Compound  Symmetry  System  measured  Method  Remark  Result
tetragonal KAlF4 (001) grown on cubic ZrO2 (110)  -  -  -  r²SCAN+rVV10 with HSE06 band edges  -  ΔEv (KAlF4 relative to ZrO2) -3.76 eV; ΔEc (KAlF4 relative to ZrO2) 0.94 eV
RbGaCr2O8  C2/m  Ni replacing Ga  -  r²SCAN with HSE06 band edges  -  PL FWHM (300 K, electron capture, initial charge 0) 0.62 eV
Ca2Sc6O  Fm-3m  -  -  hybrid DFT (HSE06)  -  lowest zone-centre optic mode frequency (negative when imaginary) 77.95 1/cm
ErHg2Cd  Fm-3m  -  -  DFT (r2SCAN)  -  r2SCAN square-wire resistivity ρ (w = 8 nm, T = 300 K) 24.0 micro-ohm cm
C5H10N10O2  P-1  -  -  rVV10  without LO-TO splitting  top zone-centre optical mode 3133 1/cm
Sr2Ca6Mn8O21  P1  -  -  r²SCAN+U  -  mean atomic volume 12 Å³ per atom
PbNi(SeO3)2  Cmc21  -  -  r²SCAN+U and HSE06  signs depend on the cell's orientation  piezo coefficient d15 85.2 pC/N; piezo coefficient d24 44.5 pC/N; piezo coefficient d31 0.2 pC/N; piezo coefficient d32 1.7 pC/N; piezo coefficient d33 0.8 pC/N
Y6Ag2N  P2_1/c  -  -  DFT (r2SCAN)  -  modulus of rigidity 29.5 GPa; elastic modulus (E) 76.7 GPa; Poisson ratio 0.30; D_calc 5.63 g/cm3; bulk modulus (K) 63.7 GPa; universal anisotropy index A^U 0.30
Ti2PtSi2  Immm  -  -  DFT (LDA)  -  electronic DOS in a window of about ±0.2 eV centered on the Fermi energy 0.669 states/eV per atom
B1 lithium fluoride  -  -  -  DFT (r2SCAN)  -  conduction-band Fröhlich electron–phonon coupling constant 4.68; conduction-band polaron binding energy 410 meV; polaron mass for electrons 3.0 m0; dimensionless Fröhlich hole–phonon coupling constant 11.8; average longitudinal optical (LO) phonon energy 82 meV
TlS  R-3m  -  TlS (I4/mcm): formation enthalpy = -52.72 kJ/mol (298 K)  r²SCAN+rVV10  -  E_f -0.3 eV per atom
AgPd2AuO4  P2/m  -  -  DFT (r2SCAN)  -  Drude plasma frequency 0.44 eV; root mean square (RMS) electron velocity on the Fermi surface 1.40 ×10⁵ m/s; ρλ 396 ×10⁻¹⁶ Ω m²; minimum unscreened plasma frequency 0.25 eV; largest intraband plasma frequency 0.57 eV; electrical resistivity times electron mean free path (ρ·λ) for transport along the best axis 250 ×10⁻¹⁶ Ω m²
NbIrPb  F-43m  -  -  hybrid DFT (HSE06)  -  calculated energy band gap 1.4 eV
PbNb3S6  P6_3/mcm  neutral vacancy on the Nb sublattice, site 4c at 1/3 2/3 0.25, Nb-rich  -  DFT (r2SCAN)  -  ΔEf 5.3 eV
V3AlC2  P63/mmc  -  -  DFT (r2SCAN)  -  average frequency weighted by the V partial VDOS 296 1/cm; average frequency weighted by the Al partial VDOS 268 1/cm; average frequency weighted by the C partial VDOS 642 1/cm
CuIrF6  P-1  at 300 K  -  DFT (r2SCAN)  -  median group velocity of heat-carrying phonons along the direction of lowest thermal conductivity 1.2 km s⁻¹; median lifetime of heat-carrying phonons along the direction of lowest thermal conductivity 6.6 ps
SrCuScTeSe2  Cmcm  -  -  r²SCAN and r²SCAN+rVV10  -  static relative permittivity 19
β-plumbous oxide  -  -  refractive index = 2.61 (massicot, at 589 nm)  DD-RSH-CAM  -  strong-absorption onset (α = 10 μm⁻¹) 3.828 eV; R at 589 nm 18.56 %; optical constant n at 589 nm 2.514; imaginary part of the refractive index at 589 nm 0.000; optical constant n at 193 nm 1.997; imaginary part of the refractive index at 193 nm 1.676
Ag4MgMo2Te8O24  P1  -  -  r²SCAN+U  -  Nv at 300 K 5.1e+20 per cm³; energy separation to the next valence band of the same spin 0.32 eV; E_VBM − E_VBM(opposite spin) 0.07 eV
BGGS  P1  -  -  DFT (r2SCAN)  -  maximum thickness-shear electromechanical coupling coefficient k² 7.1 %; max. e31,f (clamped film) 0.46 C/m2; maximum energy harvesting figure of merit 1.7 GPa
LaAu2  P6/mmm  -  -  DFT (r2SCAN)  metallic, and in good metals electrons carry most of the heat  Wiedemann–Franz estimate of κe at T = 300 K 23 W/(m K); K/G 5.47; longitudinal acoustic velocity 2.93 km s⁻¹; shear wave velocity 1.12 km s⁻¹; Debye velocity 1.27 km s⁻¹; θD 131 K; minimum phonon thermal conductivity 0.34 W/(m K)
film of rhombohedral Ni3S2 (10-11) on tetragonal ZnGeP2 (101)  -  -  -  r²SCAN+rVV10 with HSE06 band edges  this method failed a lab check: a barrier's change between two metals on one substrate  Schottky barrier to the conduction band 1.25 eV; Schottky barrier to the valence band 0.621 eV
walstromite (BaCa2Si3O9)  -  F replacing O, site 2i at 0.4 0.11 0.23, in the growth that favours it most  -  r²SCAN with HSE06 band edges  -  defect formation enthalpy with the Fermi energy at midgap 0.53 eV
GaCrRhO6  P4_2nm  -  -  DFT (r2SCAN)  -  mean net atomic charge of Ga from Bader analysis 2.04 e; mean net atomic charge of Cr from Bader analysis 2.14 e; mean net atomic charge of Rh from Bader analysis 1.79 e; mean net atomic charge of O from Bader analysis -1.00 e
Y2MnO2Se2  Cmc21  -  -  hybrid DFT (HSE06)  -  calculated energy band gap 2.7 eV
β1-Cu3Al  Fm-3m  -  -  DFT (r2SCAN)  -  mean on-site force constant Φii of Cu 107 N/m; mean on-site force constant Φii of Al 127 N/m
Ba2SrCrN4  Pmmn  -  -  DFT (r2SCAN)  -  conduction-band effective mass along a 0.48 m0; me*[010] 1.2 m0; c-axis electron effective mass 1.9 m0
Cu2O  Pn-3m  Zn on Cu's site  -  r²SCAN with HSE06 band edges  further charges may be stable  (0/+) donor level above the valence band 1.29 eV; (0/+) donor level below the conduction band 0.74 eV
La6BiSe7  R3  -  -  DFT (r2SCAN)  -  D_calc 6.77 g/cm3; energy above the convex hull of competing phases 26 meV atom⁻¹; crystal binding energy relative to isolated atoms 5.28 eV per atom; DOS at the Fermi level 0.62 per eV per atom
Sr2TiPtO6  Fm-3m  -  -  EV93  -  median of the energy distribution of optical transitions 5.089 eV
Sc3CoAs2  Pnma  -  -  DFT (r2SCAN)  -  net magnetic moment μ 0.0 Bohr magnetons per atom
AlSiCN  P3m1  p-type carriers  -  r²SCAN with spin–orbit coupling  -  thermoelectric power at 300 K and a carrier density of 1e+18 cm⁻³ 603 μV/K; thermoelectric power at 300 K and a carrier density of 1e+19 cm⁻³ 405 μV/K; thermoelectric power at 300 K and a carrier density of 1e+20 cm⁻³ 215 μV/K; thermoelectric power at 300 K and a carrier density of 1e+21 cm⁻³ 72 μV/K